Simulation summary

Ca6Ir2Au (Immm, #71) | r²SCAN | magnetisation 0.015 T | spin polarisation at Fermi level 15 %
Ba6IrCu (R-3, #148) | r²SCAN | magnetisation 0.018 T | spin polarisation at Fermi level -12 %
Ni4Ir2Pt3 (C2/m, #12) | r²SCAN | magnetisation 0.57 T | spin polarisation at Fermi level -49 %
K3EuGe2O7 (P63/mmc) | r²SCAN | magnetisation 0.30 T
Sr3Fe2TcO9 (C2/m, #12) | r²SCAN+U | magnetisation 0.26 T | spin polarisation at Fermi level -100 %
LaRuGa3 (Pm-3m, #221) | r²SCAN | magnetisation 0.010 T | spin polarisation at Fermi level -22 %
LiUCl6 (C2, #5) | r²SCAN+rVV10 | magnetisation 0.056 T
CaLaAg (P-62m) | r²SCAN | magnetisation 0.099 T | spin polarisation at Fermi level -21 %
Sr4In2Ga (R-3m, #166) | r²SCAN | magnetisation 0.044 T | spin polarisation at Fermi level -85 %
NiIrGa (C2/m, #12) | r²SCAN | magnetisation 0.18 T | spin polarisation at Fermi level -23 %
Nb3Mn2Co7 (R-3m) | r²SCAN | magnetisation 1.11 T | spin polarisation at Fermi level -13 %
K2Al(IO3)6 (R-3, #148) | r²SCAN | magnetisation 0.024 T | spin polarisation at Fermi level -23 %